Simulation summary

compound, space group, method, result
cubic ordered CdS0.75Se0.25, "P-43m, cubic", Stillinger-Weber (force field), volume of the conventional unit cell 204.2 Å³; number of atoms in the cell 8
trigonal indium gallium aluminum phosphide (InGa3Al2P6), "P3m1, trigonal", SevenNet-0 (machine-learned potential), volume of the conventional unit cell (Z = 1) 260.4 Å³; volume per atom 21.70 Å³
hexagonal In2SeTe, "P63mc, hexagonal", HSE06+D3, volume of the conventional unit cell 266.8 Å³; number of formula units Z 2; volume per atom 33.35 Å³
PbHfO3, Ima2, SevenNet-0 (machine-learned potential), volume of the conventional unit cell 313.7 Å³; number of atoms in the cell 20
tetragonal lutetium tantalum oxide (LuTaO4), "P-4m2, tetragonal", DFT-PBE, volume of the conventional unit cell 68.13 Å³; number of formula units Z 1; volume per atom 11.35 Å³
tetragonal titanium tantalum nitride (TiTa2N), "P4/nmm, tetragonal", DFT (LDA), volume of the conventional unit cell (8 atoms) 108.4 Å³; volume per atom 13.55 Å³
SiO2, P21, non-SCC DFTB (tight binding), volume of the conventional unit cell 166.9 Å³; number of atoms in the cell 12
rhombohedral lithium hafnium iodide (Li2HfI6), "R-3, rhombohedral", DFT (LDA), volume of the conventional unit cell (hexagonal axes) 831.0 Å³; number of formula units Z 3; volume per atom 30.78 Å³
rhombohedral CuMnSSe, "R3m, rhombohedral", DFT (r2SCAN), "volume of the conventional unit cell (hexagonal axes, Z = 3) 247.2 Å³"
rhombohedral AgAsS2, "R-3, rhombohedral", r2SCAN+rVV10, volume of the conventional unit cell (hexagonal axes) 1634 Å³; number of atoms in the cell 72
monoclinic Al3FO4, "Cc, monoclinic", DFT (r2SCAN), volume of the conventional unit cell 286.1 Å³; number of formula units Z 4; volume per atom 8.940 Å³
zinc-blende MnTe, -, DFT (r2SCAN), volume of the conventional unit cell 251.3 Å³; number of formula units Z 4; volume per atom 31.41 Å³